{"compound": "monoclinic Pd7Se2 (001)/tetragonal AgAlSe2 (101)", "method": "r2SCAN+rVV10", "shortest distance across [Å]": 2.40, "interface dipole [eV]": -0.25}